We ran HSE06 on MnGa2I2Br6 (C2/m) and found that its theoretical band-gap energy is 3.65 eV.
When Zr6MoCo5 (Cmmm) is calculated with r²SCAN, the Mo-site V_zz is -1.15 ×10²¹ V/m², the EFG asymmetry parameter η at the Mo site is 0.31, the size of the Mo NMR quadrupolar coupling C_Q is 0.613 MHz and the max. NQR freq. (Mo) is 0.181 MHz.
When YGa (Cmcm) (+2% uniaxial strain along [100]) is calculated with rev-vdW-DF2, the density of states N(E) averaged over approximately E_F ± 0.2 eV is 0.827 states/eV per atom and the ⟨v_F⟩ is 2.936 10⁵ m/s.
When CeEuP2 (R-3m) is calculated with HSE06, the theoretical band-gap energy is 0.00 eV.
When NiCr2GeO6 (R3) (temperature: 600 K) is calculated with r2SCAN+U, the 50% thermal conductivity accumulation frequency at 100 nm grain size is 119 cm⁻¹ and the 90% thermal conductivity accumulation frequency at 100 nm grain size is 261 cm⁻¹.
When Tl2OsCl6 (I4/mmm) is calculated with r2SCAN+rVV10, the modulus of the Os atomic spin moment with SO coupling is 1.01 Bohr magnetons.
When C substituting for N in Mg2ZnN2 (I4/mmm) is calculated with HSE06, the (2+/3+) CTL above the VBM is 0.24 eV, the (2+/3+) CTL below the CBM is 1.09 eV, the (-/0) CTL above the VBM is 0.96 eV and the (-/0) CTL below the CBM is 0.37 eV.
We ran r²SCAN on YInF6 (Fm-3m) (remark: has imaginary modes) and found that its ω_max is 618 cm⁻¹.
When Hf2FeAl3 (P63/mmc) is calculated with r²SCAN, the N(E_F) including spin-orbit coupling is 0.56 per eV per atom and the E_coh with spin-orbit coupling is 5.04 eV per atom.
When TiGe2O6 (C2/c) is calculated with r²SCAN, the formation energy from the elements is -2.27 eV per atom.
When a (100)-oriented surface of Tb2Mo3Si4 (P21/c) (Si-terminated, with Tb beneath) is calculated with r²SCAN, the tensile surface stress τ averaged over in-plane directions is 2.5 N/m.
When Nb5MoSb2 (P-4m2) is calculated with r²SCAN, the net magnetization is 0.00 μB/atom.